Simulation summary

| Crystal | Symmetry | Method | Mean density of states in a window of roughly ±0.2 eV centred on E_F [states/eV per atom] | Average v_F [10⁵ m/s] | Hill shear modulus [GPa] | VRH-averaged elastic modulus E [GPa] | Orientationally averaged unscreened plasma frequency [eV] | (ρλ)_avg over directions [10⁻¹⁶ Ω m²] |
|---|---|---|---|---|---|---|---|---|
| orthorhombic PPtY2 | Amm2 | PBEsol | 0.502 | 3.867 | 55.16 | 141.8 | 3.501 | 19.89 |